{"formula": "ordered In0.5Ga0.5P0.75As0.25", "sg": "R3m, no. 160", "case": "neutral Ga on the In site (site 2 of 4), vs. pure elements, 48 atoms/cell", "xc": "HSE06 hybrid DFT", "remark": "doubtful: it includes the strain energy of another functional's geometry", "formation energy [eV]": -0.5}